Calculated properties

Q: What does r2SCAN+rVV10 give for bismuth chloride (#162)?
A: The heat of formation is -1.20 eV/atom.
Experiment gives BiCl3 (phase not stated) a formation enthalpy of -379.1 kJ/mol (298 K).

Q: What does r2SCAN+rVV10 give for LiCeIBr4 (#12)?
A: The E_hull is 144 meV per atom, the atomisation energy per atom is 3.51 eV/atom, the volumetric mass density is 4.06 g/cc and the SOC-corrected formation energy is -1.602 eV/atom.

Task: estimate the r²SCAN result for orthorhombic Ba2SiO4 (Pnma) (at 300 K).
Answer: κL along a 1.3 W m-1 K-1, κ_lat (b axis) 1.2 W m-1 K-1 and lattice part of the thermal conductivity along c 0.96 W m-1 K-1

Task: estimate the r²SCAN result for PdSi3P4 (#121) (remark: signs depend on the cell's orientation).
Answer: second-harmonic generation coefficient d14 -20.7 pm/V

Task: estimate the r2SCAN+rVV10 result for a Ba3P14(010)/MnF2(100) stack.
Answer: work of interfacial separation 0.60 J/m², minimum interfacial distance 2.52 angstrom and interfacial dipole -0.79 eV

Task: estimate the r2SCAN + spin-orbit coupling result for YPSe2S2 (#2).
Answer: equilibrium electron-hole pair density of the undoped crystal at 900 K 7.8e+15 cm⁻³

Q: What does r²SCAN give for Ra2CmSbO6 (#225)?
A: The principal EFG component Vzz at the Ra site is 0.00 ×10²¹ V/m², the principal EFG component Vzz at the Sb site is 0.011 ×10²¹ V/m², the asymmetry parameter η of the Sb EFG tensor is 0.01, the abs(CQ) for Sb is 0.143 MHz, the max. NQR freq. (Sb) is 0.043 MHz and the principal EFG component Vzz at the O site is 7.12 ×10²¹ V/m².

Task: estimate the HSE result for Pt2RhSb (platinum rhodium antimonide) (#65).
Answer: calculated fundamental gap including spin–orbit effects 0.00 eV

Task: estimate the r²SCAN result for Ti2Fe2Rh2InGa (#115).
Answer: CIELAB lightness L* 76, CIELAB a* -2, yellowness (b*) -4 and CIE 1976 a,b chroma 4

Task: estimate the HSE06 + spin-orbit coupling result for electrons in the conduction band of β-hafnium nitride bromide.
Answer: Seebeck coefficient at 300 K and a carrier concentration of 1e+18 cm⁻³ -589 μV K⁻¹, Seebeck coefficient at 300 K and a carrier concentration of 1e+19 cm⁻³ -390 μV K⁻¹, Seebeck coefficient at 300 K and a carrier concentration of 1e+20 cm⁻³ -193 μV K⁻¹ and Seebeck coefficient at 300 K and a carrier concentration of 1e+21 cm⁻³ -35 μV K⁻¹

Q: What does r²SCAN give for Sn replacing In complexed with S replacing P in zinc-blende indium phosphide (#216)?
A: The energy of the lowest-lying structure found with net charge +2 and pair distance 4.9 Å, referenced to the closest pair is -0.33 eV.

Q: What does GGA-PBEsol give for the (010) surface plane of Ba6O5F (#12) (5.8 Å slab)?
A: The E_surf is 1.13 J/m².

Task: estimate the r2SCAN+U+rVV10 result for FeMoCl6 (iron molybdenum chloride) (#189).
Answer: heat of formation -1.13 eV/atom

Task: estimate the r2SCAN + spin-orbit coupling result for Ba4Si2Te5Se3 (#1).
Answer: undoped electrical conductivity over relaxation time at 900 K 0.00022 ×10¹⁸ per Ω m s

Task: estimate the r2SCAN+rVV10 result for BaAu2Te2 (I41/amd).
Answer: m*_DOS (electrons) 0.63 mₑ, 300 K effective density of conduction-band states NC 1.2e+19 cm⁻³, energy separation to the next conduction band 0.00 eV, effective mass of holes 0.52 mₑ, density-of-states mass md* for holes 0.88 mₑ and 300 K effective density of valence-band states NV 2.1e+19 cm⁻³

Q: What does r2SCAN+rVV10 give for I-copper tungsten sulfide?
A: The root-mean-square displacement of Cu along one axis at 0 K is 0.051 angstrom, the root-mean-square displacement of W along one axis at 0 K is 0.032 angstrom and the root-mean-square displacement of S along one axis at 0 K is 0.053 angstrom.